Computed values

formula; space group; method; magnetic moment per atom [μ_B/atom]
tungsten aluminum silicide W2Al4Si; P2/m, no. 10; r²SCAN; 0.0